[r²SCAN] SrNi2P4 (space group Fddd): zero-point volume expansion = 0.67 % of volume, 300 K volume = 16.89 Å3/atom, density ρ at room temperature = 4.62 g cm⁻³, static-lattice bulk modulus = 110 GPa, incompressibility at 0 K = 107 GPa, incompressibility at room temperature = 104 GPa